Calculated properties

1. C2HAgN4O2 (#14): r2SCAN+rVV10 elastic constant (C46) -3.1 GPa
2. Bi6TeO12 (R-3): r2SCAN meta-GGA elastic constant (C11) 97.1 GPa, elastic constant (C12) 43.8 GPa, elastic constant (C13) 44.8 GPa, elastic constant (C33) 203 GPa, elastic constant (C44) 24.6 GPa, elastic constant (C14) 14.0 GPa
3. IrNi3Cr (#11): r2SCAN meta-GGA mean Bader charge (Cr) 0.79 e, mean Bader charge (Ni) -0.03 e, mean Bader charge (Ir) -0.69 e
4. orthorhombic yttrium tungstate: r2SCAN, of the electrons alone, at long wavelengths refractive index 1.629, birefringence 0.020